DFT results

GaAlVF6 [P312, No. 149] by r2SCAN+U => E_f -3.03 eV per atom